At the HSE06 + spin-orbit coupling level, MoCr2Si6 in C222 shows a ni at 600 K of 3.7e+15 per cm³ and a ni at 900 K of 3.3e+17 per cm³. At the r2SCAN + spin-orbit coupling level, CoAuSe2 in R-3m (remark: The undoped crystal's own electrons and holes change the coefficient by 10 μV/K or more up to 10²⁰ per cm³ at 300 K, up to 10²⁰ at 600 K and up to 10²¹ at 900 K, and the second set's often at heavier doping and lower temperature too. Those values, of which some even have their sign reversed, hang on the overlap, and on giving electrons and holes the same relaxation time. r2SCAN can close a real gap. HSE06 gives these bands a gap of 0.36 eV) shows a ni at 300 K of 1.1e+20 per cm³, a ni at 600 K of 1.7e+20 per cm³ and a ni at 900 K of 2.5e+20 per cm³.